orthorhombic Y2BiOsO8 in Cmmm by DFT-HSE06 → highest Os on-site moment magnitude within atom-centered spheres 0.72 Bohr magnetons
Mn7(HPO4)4(PO4)2 in P-1 by DFT-HSE06 → highest Mn on-site moment magnitude within atom-centered spheres 4.31 Bohr magnetons
triclinic TlPbTiBr6 in P1 by DFT-HSE06 → highest Ti on-site moment magnitude within atom-centered spheres 0.86 Bohr magnetons
monoclinic RbPbMnBr5 in C2/c by DFT-HSE06 → highest Mn on-site moment magnitude within atom-centered spheres 4.43 Bohr magnetons
triclinic Y6Cu11O24 in P-1 by DFT-HSE06 → highest Cu on-site moment magnitude within atom-centered spheres 0.70 Bohr magnetons
trigonal KSnVCl6 in P312 by DFT-HSE06 → highest V on-site moment magnitude within atom-centered spheres 1.77 Bohr magnetons
monoclinic Ba3Pt2O7 in Cc by DFT-HSE06 → highest Pt on-site moment magnitude within atom-centered spheres 0.33 Bohr magnetons, highest O on-site moment magnitude within atom-centered spheres 0.29 Bohr magnetons
triclinic Ni2RhS4 in P-1 by DFT-HSE06 → highest Ni on-site moment magnitude within atom-centered spheres 0.55 Bohr magnetons
rhombohedral RuNb3(PO4)6 in R3 by DFT-HSE06 → highest Ru on-site moment magnitude within atom-centered spheres 0.66 Bohr magnetons
monoclinic RbIn2MoF8 in C2/m by DFT-HSE06 → highest Mo on-site moment magnitude within atom-centered spheres 1.72 Bohr magnetons
rhombohedral RbNi3(CO3)4 in R32 by DFT-HSE06 → highest Ni on-site moment magnitude within atom-centered spheres 1.67 Bohr magnetons
monoclinic SrGe2VO7 in C2 by DFT-HSE06 → highest V on-site moment magnitude within atom-centered spheres 0.80 Bohr magnetons
tetragonal CoMoO4Cl in P4/nmm by DFT-HSE06 → highest Co on-site moment magnitude within atom-centered spheres 3.01 Bohr magnetons, highest Cl on-site moment magnitude within atom-centered spheres 0.21 Bohr magnetons
orthorhombic Ag2FeF5 in Immm by DFT-HSE06 → highest Fe on-site moment magnitude within atom-centered spheres 4.10 Bohr magnetons
monoclinic MgTiV(PO4)3 in Cc by DFT-HSE06 → highest V on-site moment magnitude within atom-centered spheres 1.50 Bohr magnetons
monoclinic CaGa2MoO6 in C2/c by DFT-HSE06 → highest Mo on-site moment magnitude within atom-centered spheres 1.08 Bohr magnetons